HSE06 run on Sn2GeO6 [#14] finished: total magnetic moment = 0.00 μB/formula unit
r²SCAN+rVV10 run on KMnHTe [Cmcm] finished: net magnetic moment = 0.00 μB/formula unit
r2SCAN run on NdNi2P2 [#139] (remark: 4f moments left out) finished: magnetic moment = 0.00 μB per formula unit
r2SCAN run on Zr2Rh3Pd3 [#47] finished: total spin moment = 1.0 μB/formula unit
SOGGA run on Li4MnVP3O12 [P1] (remark: another spin order may be lower) finished: total spin moment per formula unit = 7.00 μB
r2SCAN run on Y2Pt2In [#127] finished: total magnetic moment per formula unit = 0.00 μB
r2SCAN run on Ca3Ni2Ge7 [Cmmm] finished: total spin moment = 0.00 μB per formula unit
r2SCAN run on KCu3Sb5 [#191] finished: total magnetic moment = 0.00 μB per formula unit
r2SCAN run on Ba2PdH4 [#139] finished: total spin moment = 0.00 μB/formula unit
r2SCAN run on MoPd12In3 [#123] finished: total magnetic moment per formula unit = 0.70 μB
r2SCAN run on Na2AcPuO6 [#14] finished: total magnetic moment = 0.00 μB per formula unit
r2SCAN run on hexagonal rhenium diboride finished: net moment per formula unit = 0.00 μB
r2SCAN run on Ba2Nb2O5N [Pm] finished: magnetic moment = 0.00 μB/formula unit
mTASK run on TiAlO3 [Pnma] (remark: other calculations of this phase find no net moment) finished: total magnetic moment = 1.0 μB/formula unit
optB88-vdW run on HgMnO3 [#221] (remark: another spin order may be lower) finished: magnetic moment per formula unit = 2.99 μB
PBEsol run on LiAgMn2O5 [C2/m] finished: total spin moment = 0.00 μB/formula unit